Simulation summary

At the DFT (r2SCAN) level, Sc5Te in P4/mmm shows a cell volume (6 atoms) of 144.4 Å³ and a volume per atom of 24.06 Å³.
According to DFT (r2SCAN), Sr2PbO2S2 in C2/m, monoclinic has a unit cell volume of 293.8 Å³, a number of formula units Z of 2 and a volume per atom of 20.99 Å³.
According to DFT (PBEsol), CoPTe in Pca21 has a unit cell volume (12 atoms) of 193.3 Å³ and a volume per atom of 16.11 Å³.
At the r2SCAN+D3(BJ)-ATM level, MgBiO3 in R-3, rhombohedral shows a conventional cell volume (hexagonal axes) of 401.0 Å³, a number of atoms in the cell of 30 and a volume per atom of 13.37 Å³.
According to PET-MAD-S 1.6 (machine-learned potential), macedonite (lead titanate) has a unit cell volume (5 atoms) of 65.36 Å³.
According to PET-OMat-S (machine-learned potential), yttrium oxide in R-3c, rhombohedral has a unit cell volume (hexagonal axes, 30 atoms) of 442.5 Å³.
At the DFT (PBE) level, CuNi in P-6m2 shows a unit cell volume of 22.79 Å³, a number of atoms in the cell of 2 and a volume per atom of 11.39 Å³.
According to DFT (PBEsol), TaVH in Cm has a cell volume V of 66.49 Å³ and a number of formula units Z of 2.
At the DFT (r2SCAN) level, Hf4IrPt3 in Pmm2 shows a volume of the conventional unit cell (8 atoms) of 147.8 Å³ and a volume per atom of 18.48 Å³.
According to r2SCAN+rVV10, Ac3SbP2 in Immm, orthorhombic has a unit cell volume (12 atoms) of 403.8 Å³ and a volume per atom of 33.65 Å³.
According to MACE-MPA-0 (machine-learned potential), PuIn2 in Fd-3m has a volume of the unit cell of 617.7 Å³ and a number of formula units Z of 8.
At the DFT (PBEsol) level, Ge7C3 in Imm2, orthorhombic shows a volume of the conventional unit cell (Z = 2) of 315.1 Å³.
According to DFT (PBEsol), YPtAuAg in I-4m2, tetragonal has a unit cell volume of 145.2 Å³, a number of atoms in the cell of 8 and a volume per atom of 18.14 Å³.
At the SevenNet-0 (machine-learned potential) level, HgZn3O4 in P3m1, trigonal shows a cell volume V (8 atoms) of 109.5 Å³.
At the r2SCAN+rVV10 level, ZrPt3Ge2Si2 in Pm, monoclinic shows a unit-cell volume of 133.3 Å³ and a number of atoms in the cell of 8.
At the DFT (r2SCAN) level, ZrIr4Si2 in Pnma, orthorhombic shows a conventional cell volume (28 atoms) of 407.1 Å³.
At the r2SCAN+rVV10 level, Ba4TeSeI2 in P2/m, monoclinic shows a volume of the conventional unit cell (8 atoms) of 323.8 Å³.
At the PW91 level, YAg2B2C in I4/mmm, tetragonal shows a unit cell volume (Z = 2) of 167.5 Å³.
According to DFT (r2SCAN), NaBeAs in P4/nmm, tetragonal has a volume of the conventional unit cell (6 atoms) of 103.2 Å³ and a volume per atom of 17.21 Å³.
According to DFT (r2SCAN), rutile zinc fluoride in P42/mnm, tetragonal has a unit-cell volume (6 atoms) of 69.50 Å³ and a volume per atom of 11.58 Å³.
According to DFT (r2SCAN), BiTa3S6 in P6322, hexagonal has a conventional cell volume (Z = 2) of 415.2 Å³.
At the PET-MAD-S 1.6 (machine-learned potential) level, In8Al in I4/mmm, tetragonal shows a unit cell volume of 449.0 Å³ and a number of formula units Z of 2.
At the MACE-MPA-0 (machine-learned potential) level, CoAuTl2Al2 in R-3m, rhombohedral shows a unit-cell volume (hexagonal axes) of 386.5 Å³ and a number of formula units Z of 3.
According to r2SCAN+U, Ba8Ni7SnF32 in P1, triclinic has a cell volume of 721.0 Å³ and a number of formula units Z of 1.
According to DFT (PBE), Li2DyCo in P-43m, cubic has a unit cell volume (16 atoms) of 277.8 Å³.
According to MACE-MPA-0 (machine-learned potential), actinium in Fm-3m, cubic has a volume of the unit cell (4 atoms) of 180.6 Å³.
According to DFT (r2SCAN), Rb2NaRuF6 in Fm-3m, cubic has a unit cell volume (40 atoms) of 613.0 Å³.
At the MACE-MPA-0 (machine-learned potential) level, YScCu2O4 in C2/m, monoclinic shows a conventional cell volume (16 atoms) of 231.6 Å³ and a volume per atom of 14.48 Å³.
At the DFT (r2SCAN) level, Sc6SnGeS4 in C2/m, monoclinic shows a conventional cell volume of 466.9 Å³ and a number of formula units Z of 2.
According to DFT (PBEsol), rocksalt calcium selenide in Fm-3m, cubic has a cell volume of 202.8 Å³ and a number of atoms in the cell of 8.
According to hybrid DFT (HSE06), Na2Al2As3 in P21/c, monoclinic has a unit-cell volume of 1277 Å³ and a number of formula units Z of 8.
According to r2SCAN+rVV10, ScNiZn in Cmcm, orthorhombic has a cell volume of 181.1 Å³, a number of atoms in the cell of 12 and a volume per atom of 15.09 Å³.